First-principles data

Compound	Symmetry	Method	Remark	Result
Li3CoMoO5	P-1, #2	r2SCAN+U	-	volume of the conventional unit cell 184.2 Å³; number of formula units Z 2
Ba3Ni	Cmcm, #63	r2SCAN+rVV10	-	volume of the conventional unit cell 689.3 Å³; number of atoms in the cell 16; volume per atom 43.08 Å³
SrAu2Bi4	P42/mnm, #136	r2SCAN+rVV10	-	volume of the conventional unit cell (Z = 2) 403.2 Å³; volume per atom 28.80 Å³
Co3B2	Imma, #74	MACE-MPA-0 (machine-learned potential)	-	volume of the conventional unit cell 181.9 Å³; number of formula units Z 4
klockmannite CuSe	P63/mmc, #194	r2SCAN+rVV10	-	volume of the conventional unit cell 235.1 Å³; number of formula units Z 6
Zr2AgAuZn2	Amm2, #38	HISS	-	volume of the conventional unit cell (Z = 2) 214.2 Å³
TaTi3CN3	P4mm, #99	PET-OMat-S (machine-learned potential)	-	volume of the conventional unit cell (8 atoms) 80.83 Å³; volume per atom 10.10 Å³
In2Ga3AlAs6	Cm, #8	GGA-PBEsol	-	volume of the conventional unit cell (24 atoms) 587.9 Å³; volume per atom 24.49 Å³
LiZrSb	P4/nmm, #129	r2SCAN+D4	-	volume of the conventional unit cell (Z = 2) 120.7 Å³
LiAlSe2	P-3m1, #164	GGA-PBEsol	-	volume of the conventional unit cell 73.38 Å³; number of atoms in the cell 4
θ-Fe4Al13	-	AM05	-	volume of the conventional unit cell (Z = 6) 1430 Å³
Nb4Al2CN	P-3m1, #164	GGA-PBE	-	volume of the conventional unit cell 115.9 Å³; number of atoms in the cell 8
CuIn2AsSe2	I-4m2, #119	HISS	-	volume of the conventional unit cell 307.2 Å³; number of atoms in the cell 12; volume per atom 25.60 Å³
Ga2AlPAs2	Cm	r2SCAN meta-GGA	-	volume of the conventional unit cell (12 atoms) 263.1 Å³
CaYSe2	R-3m, #166	BEEF-vdW	-	volume of the conventional unit cell (hexagonal axes, Z = 3) 304.6 Å³; volume per atom 25.38 Å³
Pt8In	I4/mmm, #139	HISS	-	volume of the conventional unit cell 276.8 Å³; number of formula units Z 2
ZnB4Sb3	P1	r2SCAN+rVV10	-	volume of the conventional unit cell (Z = 9) 1225 Å³; volume per atom 17.02 Å³
KScS2	R-3m	GGA-PBEsol	-	volume of the conventional unit cell (hexagonal axes) 267.2 Å³; number of atoms in the cell 12
Zr2S	P63/mmc	r2SCAN meta-GGA	-	volume of the conventional unit cell 122.6 Å³; number of formula units Z 2
HfSi2O6	C222	GGA-PBE	-	volume of the conventional unit cell 307.3 Å³; number of atoms in the cell 18; volume per atom 17.07 Å³
Cd4SnSiO8	F-43m, #216	LAK	-	volume of the conventional unit cell 742.9 Å³; number of formula units Z 4
Tl3Ge	P63/mmc, #194	GGA-PBE	doubtful: it relaxed to a cell whose proportions differ from the given one's by over 8%	volume of the conventional unit cell 232.4 Å³; number of formula units Z 2
Nb6CP5	P2/m, #10	GGA-PBEsol	-	volume of the conventional unit cell 181.4 Å³; number of atoms in the cell 12
Re3C2	P-6m2	r2SCAN meta-GGA	-	volume of the conventional unit cell 109.0 Å³; number of atoms in the cell 10